hafnium germanate (I$\bar{4}$m2) by DD-PBE0 => computed band gap E$_g$ 5.5 eV
ordered Ga$_{0.5}$Al$_{0.5}$N (I$\bar{4}$2d) by HSE => computed band gap E$_g$ 4.3 eV
Ni$_6$SiTe$_2$ (I4mm) by HSE => computed band gap E$_g$ 0.0 eV
Na$_2$LaYTe$_4$ (P2/m) by HSE => computed band gap E$_g$ 2.0 eV
RhPSe (P2$_1$/c) by HSE => computed band gap E$_g$ 0.9 eV
Ag$_3$Au$_6$Al (P2$_1$/m) by HSE => computed band gap E$_g$ 0.0 eV
KIBr6 (P1) by HSE => computed band gap E$_g$ 2.3 eV
Na2IrO3 (C2/m) by HSEsol => computed band gap E$_g$ 0.9 eV [experimental value: band gap = 0.42 eV (Mott gap, approximate)]
A-site-ordered perovskite BaLaCo$_2$O$_6$ by r²SCAN => computed band gap E$_g$ 0.0 eV
beta-PbO2 (P42/mnm), -1.5% uniaxial strain along [100] by GGA-PBEsol => computed band gap E$_g$ 0.0 eV [experimental value: unstrained PbO2 (β, P42/mnm): optical gap = 1.7 eV]
3R-WS2 (R3m) by HSE => computed band gap E$_g$ 1.6 eV [experimental value: optical gap = 2.07 eV (3R)]
Ti6CBr12 (P-1) by HSE => computed band gap E$_g$ 1.7 eV